Computed values

Formula & Symmetry & Case & Method & Thermoelectric power at room temperature and a carrier density of 1e+18 cm⁻³ [μV/K] & Thermoelectric power at room temperature and a carrier density of 1e+19 cm⁻³ [μV/K] & Thermoelectric power at room temperature and a carrier density of 1e+20 cm⁻³ [μV/K] & Thermoelectric power at room temperature and a carrier density of 1e+21 cm⁻³ [μV/K] \\
\hline
Be$_2$Rb$_2$Si$_2$O$_7$ & Pnn2, no. 34 & holes & HSE06 + spin-orbit coupling & 665 & 468 & 274 & 115 \\